| Formula | Symmetry | Method | Distance to the convex hull [meV atom⁻¹] | Energy of cohesion [eV per atom] | Theoretical density [g/cm^3] | Formation enthalpy with spin-orbit coupling [eV per atom] |
|---|---|---|---|---|---|---|
| KCuUS<sub>3</sub> | Cmcm, no. 63 | DFT (r2SCAN) | 0.0 | 4.68 | 5.04 | -1.506 |